Cu₂Be₇Te₈ in P4̄m2 | r2SCAN | unit-cell volume (17 atoms): 373.8 Å³ | volume per atom: 21.99 Å³
AlB₅As₆ in Amm2 | PBE+D3(BJ) | volume of the unit cell: 445.3 Å³ | number of formula units Z: 2
Mn4Ir2Pd5Cu in P4/mmm | r2SCAN | conventional cell volume (12 atoms): 170.3 Å³
PbZn6Te7 in R3m | MACE-MPA-0 (machine-learned potential) | unit-cell volume (hexagonal axes, Z = 3): 1345 Å³
SnSiGe₂ in P4̄m2 | PW91 | conventional cell volume: 102.6 Å³ | number of formula units Z: 1
Ti₂Fe in I4/mmm | r2SCAN | unit-cell volume: 84.45 Å³ | number of atoms in the cell: 6
Mg₃Hg₂S₄Te in Imm2 | HSE06 | volume of the unit cell: 514.1 Å³ | number of formula units Z: 2 | volume per atom: 25.71 Å³
CdSe in Cmc2₁ | PBE | cell volume: 238.9 Å³ | number of formula units Z: 4
SrCu₂GeSe₄ in Ama2 | r2SCAN | conventional cell volume (32 atoms): 764.8 Å³ | volume per atom: 23.90 Å³
zinc-blende ZrC | r2SCAN | conventional cell volume: 131.9 Å³ | number of formula units Z: 4
SrAlSi in P6̄m2 | PET-OMAD-S (machine-learned potential) | volume of the conventional unit cell (Z = 1): 72.20 Å³ | volume per atom: 24.07 Å³
ScHf2Sb in I-4 | r2SCAN | cell volume V: 725.8 Å³ | number of formula units Z: 8
PtCu₃As₂ in P4̄m2 | MACE-MPA-0 (machine-learned potential) | conventional cell volume (Z = 1): 91.06 Å³
SrHgPb in P6₃mc | r2SCAN | volume of the unit cell: 183.1 Å³ | number of formula units Z: 2
Sr₃VO₅ in I4/mcm | r²SCAN+U | cell volume: 510.5 Å³ | number of formula units Z: 4
BeSi₃₀N₄₀ in Pm | r2SCAN | volume of the conventional unit cell: 729.9 Å³ | number of formula units Z: 1 | volume per atom: 10.28 Å³